DFT results

[DFT (r2SCAN)] Mn3Si2Se6 (#163): B/G = 1.66, speed of sound (longitudinal) = 4.24 km/s, transverse sound velocity = 2.45 km/s, average speed of sound = 2.72 km/s, characteristic Debye temperature Θ = 287 K, amorphous limit of the lattice thermal conductivity = 0.64 W m⁻¹ K⁻¹